Simulation summary

FeCo2Ga4 (space group I4/mmm, No. 139) / r²SCAN / total magnetic moment: 0.23 μB/formula unit
Fe2Co3Pd4 (space group C2/m, No. 12) / HSE (remark: another spin order may be lower) / total magnetic moment: 13.85 μB/formula unit